Simulation summary

- AgTl₂K₃Cl₆ in No. 12: r²SCAN+rVV10 unit cell volume (Z = 2) 698.9 Å³
- Bi₂Mg₂LiFr in No. 164: r²SCAN unit cell volume 199.9 Å³, number of atoms in the cell 6